[HSE06] NiMoO4 (nickel molybdate) (space group Cmcm, no. 63), (011) surface plane, outermost layer 3 O, subsurface O, from the bulk band edges: VBM depth below vacuum = 8.88 eV
[r²SCAN] HfNi2B4 (space group Immm): average Bader volume per Hf atom = 10.5 Å^3, average Bader volume per Ni atom = 10.1 Å^3, average Bader volume per B atom = 7.9 Å^3
[r2SCAN+rVV10 with HSE06 band edges] I-42d CuInSe2(110) on P-4m2 HgCdTe2(100) [zincblende (110)]: valence band offset E_v(CuInSe2) − E_v(HgCdTe2) = 0.0148 eV, conduction band offset E_c(CuInSe2) − E_c(HgCdTe2) = 0.324 eV
[r2SCAN with HSE06 band edges] scheelite-type lanthanum arsenate: p-type Fermi-level pinning energy relative to the valence band maximum = 1.53 eV, n-type pinning energy below the conduction band minimum = 1.55 eV
[r²SCAN] ScRhSb2 (space group P-3m1): Im ε_inter at ħω = 0.5 eV = 39, Im ε_inter at ħω = 0.75 eV = 27, Im ε_inter at ħω = 1 eV = 16, Im ε_inter at ħω = 1.25 eV = 13, Im ε_inter at ħω = 1.5 eV = 17, Im ε_inter at ħω = 2 eV = 22
[r²SCAN] FeRh4Zn2Si (space group P4/mmm): 3p orbital population per Si atom (occupied states) = 2.9, mean energy of the filled silicon 3p states measured from the Fermi level = -4.89 eV
[PBEsol] Al3PAs2 (space group I-4m2, no. 119): hole eff. mass (directional harmonic avg.) = 0.268 m_0, Voigt–Reuss–Hill shear modulus = 41.46 GPa, Young's modulus (Voigt–Reuss–Hill average) = 105.4 GPa, elastic stiffness constant C11 = 140.9 GPa, elastic stiffness constant C12 = 32.33 GPa
[r²SCAN] Ca9Sn5 (space group R-3, no. 148): calculated smallest same-k valence-to-conduction gap with SOC = 0.32 eV
[r²SCAN] Fe6AlSi (space group P4/mmm, no. 123): formation enthalpy = -0.19 eV per atom
[r²SCAN] gamma-sodium aluminate: √⟨u_c²⟩ of Na at 298 K = 0.099 Å, rms thermal displacement of Na atoms normal to the c axis at 298 K = 0.139 Å, √⟨u_c²⟩ of Al at 298 K = 0.071 Å, rms thermal displacement of Al atoms normal to the c axis at 298 K = 0.075 Å, √⟨u_c²⟩ of O at 298 K = 0.086 Å, rms thermal displacement of O atoms normal to the c axis at 298 K = 0.102 Å
[r²SCAN] BaNb2O3(PO4)2 (space group R-3m, no. 166): single-crystal elastic constant C11 = 205 GPa, single-crystal elastic constant C12 = 76.0 GPa, single-crystal elastic constant C13 = 43.0 GPa, single-crystal elastic constant C33 = 101 GPa, single-crystal elastic constant C44 = 49.4 GPa, single-crystal elastic constant C14 = 16.6 GPa
[r2SCAN+U] Na2CoCl4 (space group Pnma): average phonon frequency of the Na atoms = 147 1/cm, average phonon frequency of the Co atoms = 176 1/cm, average phonon frequency of the Cl atoms = 154 1/cm
[r2SCAN+U] AlCrMoO6 (space group P42nm): vibrational free energy at 50 K = 80 meV atom⁻¹, vibrational free energy at 100 K = 79 meV atom⁻¹, vibrational free energy at 200 K = 74 meV atom⁻¹, vibrational free energy at 298 K = 63 meV atom⁻¹, vibrational free energy at 600 K = -4 meV atom⁻¹, vibrational free energy at 1000 K = -148 meV atom⁻¹
[PBEsol] B20 cobalt monosilicide (space group P2_13, no. 198), point defect Ti_{Co}, sublattice concentration 1/16 (remark: doubtful: the moment doesn't fit the electron count, so bands are partly filled on this k-mesh): net magnetic moment of the simulation cell (spin only) = 1.784 μB, max. atomic spin moment m_s = 0.375 μB
[r²SCAN] Sc2Zn3 (space group I4/mmm, no. 139): K_0 = 81 GPa
[r²SCAN] V2AuGa (space group P4/mmm, no. 123): reflectance dip wavelength = 670 nm, R at the reflectance dip = 45 %
[r²SCAN] CaMgAgZn2 (space group Imm2, no. 44): nearest-neighbour Ag–Zn distance = 2.57 Å, first-neighbor distance r(Zn–Zn) = 2.64 Å, nearest-neighbour Mg–Zn distance = 2.69 Å, nearest-neighbour Ca–Zn distance = 3.19 Å
[r2SCAN+rVV10] MgBeS2 (space group Pmn2_1, no. 31): formation enthalpy = -1.43 eV per atom
[r²SCAN] Y2Ni2Ag (space group P4/mbm): absorption cross section per unit volume of a small sphere in water from 400 to 700 nm = 20 μm²/μm³, absorption cross section per unit volume of a small sphere in water from 700 to 1350 nm = 5.0 μm²/μm³
[r²SCAN] Rb5Cd2Tl11 (space group Amm2, no. 38): 4p orbital population per Rb atom (occupied states) = 6.0, mean energy of the filled rubidium 4p states measured from the Fermi level = -13.12 eV, 4d orbital population per Cd atom (occupied states) = 10, mean energy of the filled cadmium 4d states measured from the Fermi level = -9.19 eV, 6s orbital population per Tl atom (occupied states) = 1.6, mean energy of the filled thallium 6s states measured from the Fermi level = -5.98 eV
[r2SCAN with HSE06 band edges] Y2Mo3O12 (yttrium molybdate) (space group Pba2, no. 32), point defect Mg_{Y}, Wyckoff position 4c at (0.19, 0.5, 0.47), growth conditions giving the defect its lowest formation energy: E_form at the VBM (q = +1) = 1.42 eV, E_form at the VBM (q = 0) = 2.51 eV, E_form at the VBM (q = -1) = 3.96 eV
[LDA] FeCl2F6 (space group R-3, no. 148), lattice parameters set to OsCl2F6 values: net magnetic moment μ = 0.22 μ_B/atom
[r2SCAN with HSE06 band edges] Tm3B5O12 (space group Pmna, no. 53), point defect Si_{B}, Wyckoff position 4h (0, 0.46, 0.85): number of unpaired electrons per defect of charge +1 = 0.00, number of unpaired electrons per defect of charge 0 = 1, number of unpaired electrons per defect of charge -1 = 0.00
[r2SCAN with HSE06 band edges] ordered Ga0.25Al0.75N (space group P-43m, no. 215), point defect Nd_{Ga}, in the growth limit that most favours this defect: formation energy (E_F = E_g/2) = 3.00 eV